formula; space group; method; result
CaCuMnSe₃; P2₁/m; r2SCAN; "magnetization 0.37 T; spin polarisation at the Fermi level 77 %"
LaGe2; Cmmm; r2SCAN; "absorption cross section per unit volume of a small sphere in water from 400 to 700 nm 15 μm²/μm³; absorption cross section per unit volume of a small sphere in water from 700 to 1350 nm 6.0 μm²/μm³"